crystal	space group	theory	density [g/cm3]	energy relative to the most stable decomposition products [meV/atom]	crystal binding energy relative to isolated atoms [eV/atom]
LiLaTe2	R-3m, #166	DFT-r2SCAN	5.18	23	4.12